monoclinic As2 Cu2 O4 Te2 Y1 in No. 12 by r²SCAN → nearest neighbours (As–O) 1.74 Å, nearest neighbours (Y–O) 2.33 Å, nearest neighbours (Cu–Te) 2.58 Å